First-principles data

Au2 Mg1 Mn2 Sn1 (Imm2) was studied in r2SCAN (remark: not the ground state; doubtful: two programs disagree under PBEsol), where its alloy formation enthalpy from the F-43m parent compounds MgMn4Sn and MgAu4Sn equals -341.8 meV per atom.